First-principles data

1. NiGa$_{2}$Se$_{4}$ (space group P$\bar{3}$m1): r2SCAN+rVV10 ΔE$_{hull}$ 0.0 meV/atom, cohesive energy 3.72 eV/atom, ρ$_{calc}$ 5.42 g/cc
2. TiIrAl (space group P$\bar{6}$2m): r²SCAN C$_{abs}$/V of a small sphere in water (400–700 nm) 11 μm²/μm³, C$_{abs}$/V of a small sphere in water (700–1350 nm) 2.4 μm²/μm³
3. Mo$_{6}$Ge$_{2}$P (space group P$\bar{6}$2m), at the lattice parameters of V$_{6}$Ge$_{2}$P: r²SCAN average nearest-neighbour interatomic distance 2.445 Å, mean first-shell distance ⟨R⟩ for the Mo site 2.706 Å
4. Ba$_{2}$SnSbO$_{6}$ (space group Fm$\bar{3}$m): r²SCAN calculated E$_{gap}$ 0.00 eV